First-principles data

When ScAl$_{2}$CON (R3m) is calculated with DFT-r2SCAN, the density ρ is 3.50 g/cm3, the decomposition energy ΔE$_{d}$ (compound minus competing phases) is 3 meV per atom and the crystal binding energy relative to isolated atoms is 6.24 eV/atom. When Nb$_{2}$CoB$_{2}$ (P4/mbm) is calculated with DFT-r2SCAN, the net magnetization is 0.42 T and the spin polarization at the Fermi level is -6 %. We ran r2SCAN shifted to the HSE06 gap on K$_{3}$ZnF$_{5}$ (I4/mcm) and found that its long-wavelength refractive index is 1.42, its ion-clamped dielectric constant is 2.01, its n(589 nm) is 1.42, its Δn (long-wavelength limit) is 0.004, its Δn at 589 nm is 0.005 and its Abbe value is 92. When HfV$_{2}$C$_{2}$ (R$\bar{3}$m) is calculated with RPA@r2SCAN (remark: doubtful: it includes the strain energy of another functional's geometry), the E$_{form}$ is -0.6 eV/atom. When Tl2HfTe3O12 (R-3m) is calculated with r2SCAN shifted to the HSE06 gap, the optical absorption edge at 1 μm⁻¹ (direct transitions only) is 4.37 eV, the calculated absorption onset relative to the band gap is 0.83 eV, the optical absorption edge at 10 μm⁻¹ (direct transitions only) is 4.79 eV, the direct absorption coefficient at 589 nm is 0.00 per μm and the ideal PCE at 0.5 μm absorber thickness (direct transitions only) is 0.0 %. We ran DFT-r2SCAN on AgPd(IO$_{3}$)$_{3}$ (P$\bar{1}$) and found that its E$_{form}$ is -0.3 eV/atom. When Mg$_{5}$Rh$_{4}$Pd (P4/mmm) is calculated with DFT-r2SCAN, the rhodium 4d occupation number per atom is 8.9, the band center ε_4d − E$_{F}$ of occupied Rh states is -1.74 eV, the palladium 4d occupation number per atom is 9.7 and the band center ε_4d − E$_{F}$ of occupied Pd states is -3.04 eV. We ran DFT-HSE06 on LiBa4CuO4(CO3)2 (I-42m) and found that its calculated E$_{g}$ (direct) is 3.43 eV and its calculated band gap in the presence of spin-orbit coupling is 2.69 eV.